We ran r2SCAN on Nb₂FeNiSi₂ [Pmc2₁] and found that its volume of the unit cell is 162.5 Å³ and its number of formula units Z is 2.

When ZrNbNi [Pnma] is calculated with r2SCAN, the volume of the conventional unit cell is 206.6 Å³ and the number of formula units Z is 4.

When NiSn₃ [P6₃/m] is calculated with r2SCAN, the unit-cell volume (Z = 2) is 174.4 Å³.

We ran PBEsol on Fe2MnNi [Fm-3m] and found that its unit cell volume (Z = 4) is 174.6 Å³.

When Ti₃RhCo₂Ir₆ [P2/m] is calculated with PBEsol, the unit-cell volume is 160.9 Å³ and the number of formula units Z is 1.

When La₂SSeH₂ [P3̄m1] is calculated with mBEEF, the unit cell volume is 113.9 Å³ and the number of atoms in the cell is 6.

When HfZrMoRh [F-43m] is calculated with r2SCAN, the cell volume (16 atoms) is 282.2 Å³ and the volume per atom is 17.64 Å³.

We ran r²SCAN+rVV10 on SnZnSe₂ [P6₃mc] and found that its conventional cell volume is 210.9 Å³, its number of atoms in the cell is 8 and its volume per atom is 26.37 Å³.

When Co₂Se₃S₁₅ [R3] is calculated with PBE, the volume of the unit cell (hexagonal axes) is 1658 Å³ and the number of formula units Z is 3.

We ran r2SCAN on NaInS₂ [P3̄m1] and found that its volume of the conventional unit cell is 84.31 Å³ and its number of atoms in the cell is 4.

We ran r2SCAN on BaC₂N₂S₂ [C2/c] and found that its unit cell volume is 611.2 Å³ and its number of atoms in the cell is 28.

We ran r2SCAN on Zn₂Ga₅Sn [Immm] and found that its volume of the unit cell (16 atoms) is 296.2 Å³ and its volume per atom is 18.51 Å³.